Computed values

GaSc3O6 (R-3), substitutional Zr on the Sc site (Zr_Sc); r²SCAN with HSE06 band edges (remark: further charges may be stable); 300 K emission peak width (FWHM) for capture of a VBM hole by the 0 charge state 0.61 eV
Sn2Pd4Ca3 (C2/m), (010) surface, 9.0 Å thin film; DFT-r2SCAN; surface energy 1.05 J/m2
SnGe4S2Te3 (R3m), (11-20) surface, 8.1 Å thin film; DFT (LDA); surface EA 4.10 eV
ZnAl2 (I4/mmm); DFT-r2SCAN (remark: metallic, and in good metals electrons carry most of the heat); B/G 2.52; longitudinal speed of sound 5.71 km/s; shear sound velocity 2.91 km/s; average sound velocity 3.26 km/s; T_Debye 389 K; minimum lattice thermal conductivity κ_min 1.0 W/m·K
Pt3IrGe4 (Pm); DFT-r2SCAN; plasma frequency 3.39 eV; Fermi velocity vF (rms) 5.09 ×10⁵ m/s; electrical resistivity times electron MFP 24.2 ×10⁻¹⁶ Ω m²; lowest free-carrier plasma energy 2.88 eV; plasma frequency along the direction where it is highest 4.13 eV; resistivity–mean free path product along the best axis 18.5 ×10⁻¹⁶ Ω m²
W6VTi (P4/mmm); PET-MAD-S 1.6 (machine-learned potential); lowest zone-centre optic mode frequency (negative when imaginary) 120.1 cm-1
VZrSr2O6 (P2_1/c); r²SCAN+U; electron density-of-states effective mass 1.6 mₑ; CB effective density of states at 300 K 5e+19 cm^-3; gap to the next-higher conduction band in the same spin channel 0.00 eV; opposite-spin CB edge relative to the overall CB minimum 0.62 eV; valence-band hole effective mass 6.0 mₑ; valence-band density-of-states effective mass 8.5 mₑ
Sr2YAg2 (P4/mbm); DFT-r2SCAN; single-crystal elastic constant C11 54.3 GPa; single-crystal elastic constant C12 24.6 GPa; single-crystal elastic constant C13 29.5 GPa; single-crystal elastic constant C33 44.2 GPa; single-crystal elastic constant C44 18.1 GPa; single-crystal elastic constant C66 16.2 GPa
AgYBaTe2S (Cmcm), evaluated at temperature T = 600 K; r²SCAN+rVV10; median mean free path of heat carriers 15 nm; v_median of heat-carrying phonons 1.9 km/s; median lifetime of heat-carrying phonons 7.8 ps
h-BN (P63/mmc), C on N's site; r²SCAN+rVV10 with HSE06 band edges (remark: further charges may be stable); zero-phonon line for electron capture in charge state 0 2.98 eV; Franck-Condon shift dFC for capture of an electron by a center of charge 0 0.35 eV; ⟨ħω⟩ (e⁻ capture, initial q = 0) 163 meV; lower limit of the Huang-Rhys parameter for electron capture at q = 0 2.1; classical barrier for nonradiative electron capture in the 0 charge state 4.94 eV; emission maximum assuming radiative electron capture by a center of charge 0 2.63 eV
full-Heusler GaVRu2, electron transport; r²SCAN+SOC (remark: The undoped crystal's own electrons and holes change the coefficient by 10 μV/K or more up to 10²¹ per cm³ at 300 K, up to 10²¹ at 600 K and up to 10²¹ at 900 K, and the second set's often at heavier doping and lower temperature too. Those values, of which some even have their sign reversed, hang on the overlap, and on giving electrons and holes the same relaxation time. HSE06 gives these bands no gap); S at carrier concentration 1e+18 cm⁻³ and T = 900 K 5 μV/K; S at carrier concentration 1e+19 cm⁻³ and T = 900 K 5 μV/K; S at carrier concentration 1e+20 cm⁻³ and T = 900 K 4 μV/K; S at carrier concentration 1e+21 cm⁻³ and T = 900 K -5 μV/K
ScAgSrTe3 (P2_1/m); HSE06+SOC; intrinsic Seebeck coefficient at 900 K -45 μV/K